When Rb2HfIrO6 (space group Fm-3m) is calculated with DFT (r2SCAN), the unit cell volume (40 atoms) is 528.0 Å³ and the volume per atom is 13.20 Å³. When In2AlAs3 (space group P3m1) is calculated with DFT-PBEsol, the unit cell volume (6 atoms) is 158.2 Å³. We ran SevenNet-l3i5 (machine-learned potential) on LaAu4ZnIn (space group I-4m2) and found that its unit cell volume is 289.4 Å³ and its number of formula units Z is 2. When zinc-blende BeS is calculated with r²SCAN+rVV10, the unit cell volume is 115.1 Å³ and the number of atoms in the cell is 8. We ran DFT (r2SCAN) on Mg$_{2}$TaN$_{3}$ (space group C2/m) and found that its unit cell volume is 249.4 Å³ and its number of formula units Z is 4. We ran DFT (r2SCAN) on Cs$_{2}$KTmF$_{6}$ (space group Fm$\bar{3}$m) and found that its unit cell volume (40 atoms) is 820.4 Å³ and its volume per atom is 20.51 Å³. We ran r²SCAN+rVV10 on ScBO (space group R$\bar{3}$m) and found that its unit cell volume (hexagonal axes, 18 atoms) is 194.6 Å³. We ran PET-MAD-S 1.6 (machine-learned potential) on Sc$_{2}$HfZr$_{3}$Zn$_{6}$ (space group I4mm) and found that its unit cell volume is 439.0 Å³, its number of atoms in the cell is 24 and its volume per atom is 18.29 Å³. When Fe$_{3}$CoN (space group P4/mmm) is calculated with DFT (r2SCAN), the unit cell volume is 53.65 Å³ and the number of formula units Z is 1. When Au$_{2}$AlGaO$_{4}$ (space group R$\bar{3}$m) is calculated with HISS, the unit cell volume (hexagonal axes) is 274.4 Å³ and the number of atoms in the cell is 24. When Nb$_{3}$W$_{4}$Mo (space group P4mm) is calculated with MACE-MPA-0 (machine-learned potential), the unit cell volume is 134.3 Å³ and the number of atoms in the cell is 8. When Ta4Pt2C3 (space group P-3m1) is calculated with DFT (r2SCAN), the unit cell volume (9 atoms) is 117.8 Å³. We ran DFT-PBEsol on bcc Fe and found that its unit cell volume (2 atoms) is 21.78 Å³. When CdZn$_{3}$O$_{4}$ (space group P3m1) is calculated with DFT-PBEsol, the unit cell volume (8 atoms) is 102.0 Å³. We ran PET-MAD-S 1.6 (machine-learned potential) on In$_{6}$PAs$_{5}$ (space group P$\bar{4}$m2) and found that its unit cell volume (Z = 1) is 335.3 Å³ and its volume per atom is 27.94 Å³. When Ca$_{2}$(CN$_{2}$)Te (space group C2/m) is calculated with r²SCAN+rVV10, the unit cell volume is 242.8 Å³, the number of formula units Z is 2 and the volume per atom is 20.23 Å³.